Cu$_2$Co$_3$ (space group P$\bar{3}$m1, trigonal) | DFT (PBE) (remark: another spin order may be lower) | magnetic moment: 5.05 μB/formula unit
Co3Ni (space group P-6m2) | optPBE-vdW | total spin moment: 5.22 μB per formula unit
Sc$_4$Co$_3$Ni (space group P4/mmm, tetragonal) | DFT (r2SCAN) | magnetic moment: 1.38 μB/formula unit
PuHCl$_4$ (space group P$\bar{1}$, triclinic) | r2SCAN+rVV10 | net moment: 5.00 μB/formula unit
EuB2O3F2 (space group P63cm) | r2SCAN+rVV10 (remark: the magnetic order is undecided) | total magnetic moment: 7.00 μB/formula unit
Mg4NiRhCo2Sb4 (space group I222) | hybrid DFT (HSE06) (remark: another spin order may be lower) | total magnetic moment per formula unit: 3.48 μ_B
Nb$_2$Ir$_2$GaAs (space group P$\bar{4}$m2, tetragonal) | DFT (r2SCAN) | magnetic moment: 0.00 μB/formula unit
NiC (space group P$\bar{3}$m1, trigonal) | r2SCAN+rVV10 (remark: the magnetic order is undecided) | magnetic moment per formula unit: 0.7 μB
LaFeO$_3$ (space group R$\bar{3}$c, rhombohedral) | DFT (PBEsol) (remark: other calculations of this phase find no net moment) | total magnetic moment per formula unit: 2.92 μ_B
CsGdCl4 (space group P-1) | DFT (r2SCAN) | total spin moment per formula unit: 7.00 μB
SrMg$_2$O$_3$ (space group Immm, orthorhombic) | DFT (r2SCAN) | net magnetic moment: 0.00 μB per formula unit
Fe$_4$Ir (space group I4/m, tetragonal) | DFT (PBEsol) | magnetic moment per formula unit: 10.20 μB
CeAc$_2$O$_5$ (space group R$\bar{3}$m, rhombohedral) | DFT (r2SCAN) | net moment: 0.00 μB/formula unit
Ru3Al (space group P63/mmc) | DFT (r2SCAN) | total spin moment: 1.9 μB per formula unit
Ag$_3$Ga$_3$W$_2$O$_{12}$ (space group Ia$\bar{3}$d, cubic) | DFT (r2SCAN) | magnetic moment per formula unit: 0.00 μB
FeCo$_3$N (space group Pm$\bar{3}$m, cubic) | SCAN | net magnetic moment: 7.93 μB/formula unit